First-principles data

chalcopyrite CuBSe2 (at 3 GPa) was studied in SCAN, where its electron effective mass equals 0.41 m0. hexagonal NaCdCO3F (P-6m2) was studied in PBEsol+D3(BJ), where its electron effective mass equals 0.42 m0. Within MS0, trigonal La3LuSc2O9 (P3m1) ((0001) biaxial strain, ε = -3%) is found to have an electron effective mass of 1.67 m0. Within DFT-PBEsol, rhombohedral In6WO12 (R-3) is found to have an electron effective mass of 0.24 m0. Within r²SCAN+D3(BJ), BaSr3Mg2P4 (Cm) is found to have an electron effective mass of 0.44 m0. In the lab, unstrained SiC (zincblende, F-43m) shows an electron mass of 0.31 m_e. Within AM05, 3C-SiC (F-43m) (+2% biaxial strain in the (111) plane, other dimensions held) is found to have an electron effective mass of 0.29 m0. Within DFT-HSE06, trigonal SrCaAg2As2 (P-3m1) is found to have an electron effective mass of 0.04 m0. Within DFT-PBEsol, tetragonal MgCdZnSnS4 (I-4) is found to have an electron effective mass of 0.51 m0. monoclinic K2NiTiS4 (C2/c) was studied in r²SCAN+rVV10, where its electron effective mass equals 28.00 m0. Within r²SCAN+rVV10, monoclinic Cd2MnI5Cl (Cm) is found to have an electron effective mass of 0.72 m0. tetragonal MgLi4P2 (P4_2/mnm) was studied in DFT-HSE06, where its electron effective mass equals 0.36 m0. B2NP (Pmc21) was studied in r²SCAN+D3(BJ) (remark: doubtful), where its electron effective mass equals 0.43 m0. triclinic MgCdHg2Se4 (P-1) ((010) biaxial strain, ε = +2.4%) was studied in DFT-r2SCAN, where its electron effective mass equals 0.32 m0. Within DFT-r2SCAN, perovskite terbium scandate is found to have an electron effective mass of 2.70 m0. Within r²SCAN+U, orthorhombic PbMn3(PO4)3 (Imma) is found to have an electron effective mass of 1.30 m0. Within DFT-r2SCAN, trigonal KLiBeTe2 (P3m1) is found to have an electron effective mass of 0.22 m0.